First-principles data

We ran r²SCAN on Y₃Mg₂In [#164] and found that its hull distance is 0.0 meV/atom, its E_coh is 3.35 eV per atom, its electronic density of states at the Fermi level N(E_F) is 0.79 per eV per atom, its band value of the electronic specific heat coefficient is 11.16 mJ/(mol K²) and its calculated density is 4.40 g/cc. When Cr₅Te₄Se₄ [#12] is calculated with r²SCAN, the hull distance is 25 meV/atom, the E_coh is 3.43 eV per atom, the electronic density of states at the Fermi level N(E_F) is 0.35 per eV per atom, the band value of the electronic specific heat coefficient is 10.8 mJ/(mol K²), the calculated density is 5.93 g/cc and the ΔH_f (incl. SOC) is -0.610 eV per atom. We ran r²SCAN on Heusler GdAg₂In and found that its hull distance is 0.0 meV/atom, its E_coh is 3.42 eV per atom, its electronic density of states at the Fermi level N(E_F) is 0.33 per eV per atom, its band value of the electronic specific heat coefficient is 3.12 mJ/(mol K²) and its calculated density is 9.47 g/cc. We ran r²SCAN on La₃Ni₂Sn₇ [#65] and found that its hull distance is 0.0 meV/atom, its E_coh is 4.32 eV per atom, its electronic density of states at the Fermi level N(E_F) is 0.34 per eV per atom, its band value of the electronic specific heat coefficient is 9.6 mJ/(mol K²), its calculated density is 7.62 g/cc and its ΔH_f (incl. SOC) is -0.664 eV per atom. When Ti₃Pd₄Zn₂ [#12] is calculated with r²SCAN, the hull distance is 55 meV/atom, the E_coh is 4.24 eV per atom, the electronic density of states at the Fermi level N(E_F) is 0.49 per eV per atom, the band value of the electronic specific heat coefficient is 10.44 mJ/(mol K²) and the calculated density is 8.56 g/cc. We ran r²SCAN on Sr₂Au₂Ge [#12] and found that its hull distance is 41 meV/atom, its E_coh is 3.60 eV per atom, its electronic density of states at the Fermi level N(E_F) is 0.43 per eV per atom, its band value of the electronic specific heat coefficient is 5.05 mJ/(mol K²), its calculated density is 7.78 g/cc and its ΔH_f (incl. SOC) is -0.745 eV per atom. We ran r²SCAN on HfV₂ [#98] and found that its hull distance is 29 meV/atom, its E_coh is 5.21 eV per atom, its electronic density of states at the Fermi level N(E_F) is 1.24 per eV per atom, its band value of the electronic specific heat coefficient is 8.76 mJ/(mol K²), its calculated density is 9.26 g/cc and its ΔH_f (incl. SOC) is 0.024 eV per atom. Experiment gives HfV2 (Laves C15, Fd-3m) a density of 9.3 g/cm³. Experiment gives HfV2 (Laves phase, Fd-3m) a Sommerfeld coefficient of 65.1 mJ/(mol K²). We ran r²SCAN on Ni₁₅ZnGe₄ [#123] and found that its hull distance is 5 meV/atom, its E_coh is 4.56 eV per atom, its electronic density of states at the Fermi level N(E_F) is 0.54 per eV per atom, its band value of the electronic specific heat coefficient is 25.6 mJ/(mol K²) and its calculated density is 9.30 g/cc.